First-principles data

Fr2VCl5 (space group #123)
functional: r2SCAN+U+rVV10
T_MF: 32 K
Weiss temperature: -32 K
energy span of the magnon dispersion: 8.2 meV
fastest spin-wave speed: 6.2 km s⁻¹
lowest spin-wave speed c_min: 0.92 km s⁻¹

BaAg2RuF8 (space group #10)
functional: DFT-r2SCAN
T_MF: 4.7 K
Weiss temperature: -0.44 K
energy span of the magnon dispersion: 1.8 meV
fastest spin-wave speed: 0.89 km s⁻¹

TlCrI4 (space group #15)
functional: r2SCAN+U+rVV10
T_MF: 68 K
Weiss temperature: 68 K
energy span of the magnon dispersion: 24 meV

FeWO3F2 (space group Cmcm)
functional: r2SCAN+U
T_MF: 15 K
Weiss temperature: -17 K

RaFe2Se4 (space group #87)
functional: DFT-r2SCAN
T_MF: 1920 K
Weiss temperature: -2190 K
energy span of the magnon dispersion: 233 meV
fastest spin-wave speed: 100 km s⁻¹
lowest spin-wave speed c_min: 27 km s⁻¹

Ba3GaSn2O9 (space group #164)
functional: DFT-r2SCAN
T_MF: 115 K
Weiss temperature: 115 K
energy span of the magnon dispersion: 532 meV

BaMo2F8 (space group #71)
functional: r2SCAN+U
T_MF: 104 K
Weiss temperature: -75 K
energy span of the magnon dispersion: 21 meV
fastest spin-wave speed: 9.6 km s⁻¹

C16H14MnN8 (space group #14)
functional: r2SCAN+rVV10
T_MF: 7.5 K
Weiss temperature: -7.5 K
energy span of the magnon dispersion: 0.78 meV
fastest spin-wave speed: 0.86 km s⁻¹

MgTi4Se8 (space group #12)
functional: DFT-r2SCAN
T_MF: 296 K
Weiss temperature: 296 K

MnInF3 (space group #40)
functional: r2SCAN+U
T_MF: 28 K
Weiss temperature: -27 K
energy span of the magnon dispersion: 3.0 meV

Ba2FeS3 (space group #62)
functional: DFT-r2SCAN
T_MF: 149 K
Weiss temperature: -173 K

SrMnIrP2 (space group #119)
functional: DFT-r2SCAN
T_MF: 644 K
Weiss temperature: -804 K